DFT results

Q: What does r2SCAN meta-GGA give for monoclinic Cu2 Hf1 Se1 Te2 (space group #12)?
A: The elastic constant (C44) is 20.9 GPa, the elastic constant (C55) is 26.7 GPa, the elastic constant (C66) is 21.6 GPa, the elastic constant (C15) is 10.7 GPa, the elastic constant (C25) is 5.4 GPa and the elastic constant (C35) is 7.1 GPa.

Task: estimate the r2SCAN+U result for Co2TiO4 (space group Imma).
Answer: elastic constant (C44) 78.6 GPa, elastic constant (C55) 73.7 GPa and elastic constant (C66) 39.2 GPa

Task: estimate the r2SCAN meta-GGA result for orthorhombic CaPdO3 (calcium palladium oxide) (space group #63).
Answer: elastic constant (C11) 339 GPa, elastic constant (C12) 99.1 GPa, elastic constant (C13) 64.4 GPa, elastic constant (C22) 217 GPa, elastic constant (C23) 126 GPa and elastic constant (C33) 329 GPa

Q: What does r2SCAN meta-GGA give for VFeRuGa (space group F-43m)?
A: The elastic constant (C11) is 338 GPa, the elastic constant (C12) is 122 GPa and the elastic constant (C44) is 127 GPa.

Task: estimate the r2SCAN meta-GGA result for monoclinic Fe-Pd-Au compound Fe2Pd8Au (space group #12).
Answer: elastic constant (C11) 262 GPa, elastic constant (C12) 155 GPa, elastic constant (C13) 114 GPa, elastic constant (C22) 217 GPa, elastic constant (C23) 153 GPa and elastic constant (C33) 262 GPa

Task: estimate the r2SCAN meta-GGA result for triclinic Ag3Mg4Mo6O24 (silver magnesium molybdenum oxide) (space group #2).
Answer: elastic constant (C11) 132 GPa, elastic constant (C12) 41.2 GPa, elastic constant (C13) 47.0 GPa, elastic constant (C22) 90.8 GPa, elastic constant (C23) 56.8 GPa and elastic constant (C33) 103 GPa

Q: What does r2SCAN meta-GGA give for MnPtZnGa (space group I-4m2)?
A: The elastic constant (C11) is 222 GPa, the elastic constant (C12) is 89.2 GPa, the elastic constant (C13) is 128 GPa, the elastic constant (C33) is 161 GPa, the elastic constant (C44) is 83.0 GPa and the elastic constant (C66) is 54.4 GPa.

Task: estimate the r2SCAN meta-GGA result for wurtzite-stannite Cu2CdSiS4.
Answer: elastic constant (C44) 25.9 GPa, elastic constant (C55) 27.3 GPa and elastic constant (C66) 28.5 GPa

Q: What does r2SCAN meta-GGA give for Li2PdGa (space group F-43m)?
A: The elastic constant (C11) is 90.9 GPa, the elastic constant (C12) is 67.0 GPa and the elastic constant (C44) is 54.9 GPa.

Task: estimate the r2SCAN meta-GGA result for tetragonal Be2 Ge1 P4 Si1 (space group #82).
Answer: elastic constant (C11) 169 GPa, elastic constant (C12) 57.5 GPa, elastic constant (C13) 58.5 GPa, elastic constant (C33) 172 GPa, elastic constant (C44) 88.6 GPa and elastic constant (C66) 88.1 GPa

Q: What does r2SCAN meta-GGA give for orthorhombic Y-Ir-Sn compound Y2Ir2Sn (space group #71)?
A: The elastic constant (C44) is 23.3 GPa, the elastic constant (C55) is 45.7 GPa and the elastic constant (C66) is 45.9 GPa.

Task: estimate the r2SCAN meta-GGA result for monoclinic CaInF5 (calcium indium fluoride) (space group #15).
Answer: elastic constant (C44) 24.7 GPa, elastic constant (C55) 54.4 GPa, elastic constant (C66) 11.6 GPa, elastic constant (C15) 56.9 GPa, elastic constant (C25) -19.8 GPa and elastic constant (C35) -18.1 GPa

Q: What does r2SCAN+rVV10 give for triclinic C11H5F4NO (space group #2)?
A: The elastic constant (C44) is 16.9 GPa, the elastic constant (C55) is 6.9 GPa, the elastic constant (C66) is 9.5 GPa, the elastic constant (C14) is -0.9 GPa, the elastic constant (C15) is 3.3 GPa and the elastic constant (C16) is 1.3 GPa.

Task: estimate the r2SCAN meta-GGA result for cubic CuZr2Se4 (copper zirconium selenide) (space group #227).
Answer: elastic constant (C11) 111 GPa, elastic constant (C12) 64.1 GPa and elastic constant (C44) 28.4 GPa

Task: estimate the r2SCAN meta-GGA result for tetragonal As1 Mg3 N1 (space group #127).
Answer: elastic constant (C11) 203 GPa, elastic constant (C12) 32.2 GPa, elastic constant (C13) 50.0 GPa, elastic constant (C33) 177 GPa, elastic constant (C44) 86.8 GPa and elastic constant (C66) 70.1 GPa

Task: estimate the r2SCAN+U result for monoclinic Ce1 Cl1 H2 O2 (space group #11).
Answer: elastic constant (C44) 34.1 GPa, elastic constant (C55) 12.5 GPa, elastic constant (C66) 42.4 GPa, elastic constant (C15) -4.1 GPa, elastic constant (C25) 4.2 GPa and elastic constant (C35) -1.1 GPa

Q: What does r2SCAN+rVV10 give for monoclinic InF4 (indium fluoride) (space group #12)?
A: The elastic constant (C46) is 2.7 GPa.

Q: What does r2SCAN+rVV10 give for monoclinic C4H4CdN4O6 (space group #14)?
A: The elastic constant (C11) is 36.2 GPa, the elastic constant (C12) is 16.5 GPa, the elastic constant (C13) is 24.1 GPa, the elastic constant (C22) is 28.4 GPa, the elastic constant (C23) is 18.7 GPa and the elastic constant (C33) is 45.0 GPa.

Task: estimate the r2SCAN+rVV10 result for tetragonal Cl3 F2 Sb1 (space group #82).
Answer: elastic constant (C16) -3.8 GPa

Q: What does r2SCAN meta-GGA give for tetragonal ScPd6Sb (scandium palladium antimonide) (space group #123)?
A: The elastic constant (C11) is 258 GPa, the elastic constant (C12) is 99.2 GPa, the elastic constant (C13) is 131 GPa, the elastic constant (C33) is 221 GPa, the elastic constant (C44) is 78.6 GPa and the elastic constant (C66) is 28.3 GPa.

Q: What does r2SCAN meta-GGA give for triclinic La5 Li1 N10 O1 Si4 (space group #1)?
A: The elastic constant (C24) is 15.6 GPa, the elastic constant (C25) is 20.1 GPa, the elastic constant (C26) is -6.1 GPa, the elastic constant (C34) is -22.2 GPa, the elastic constant (C35) is 9.7 GPa and the elastic constant (C36) is -8.9 GPa.

Q: What does r2SCAN meta-GGA give for monoclinic Ca-In-Sn compound Ca2In3Sn4 (space group #12)?
A: The elastic constant (C44) is 17.3 GPa, the elastic constant (C55) is 19.5 GPa, the elastic constant (C66) is 26.5 GPa, the elastic constant (C15) is -3.7 GPa, the elastic constant (C25) is -3.8 GPa and the elastic constant (C35) is -1.2 GPa.

Task: estimate the r2SCAN meta-GGA result for hexagonal Hf-Mo-Ni compound HfMoNi6 (space group #187).
Answer: elastic constant (C11) 366 GPa, elastic constant (C12) 164 GPa, elastic constant (C13) 145 GPa, elastic constant (C33) 389 GPa and elastic constant (C44) 70.6 GPa

Task: estimate the r2SCAN meta-GGA result for Ca8In2Bi (space group C2/m).
Answer: elastic constant (C44) 25.8 GPa, elastic constant (C55) 6.5 GPa, elastic constant (C66) 23.3 GPa, elastic constant (C15) -7.2 GPa, elastic constant (C25) 0.2 GPa and elastic constant (C35) -1.6 GPa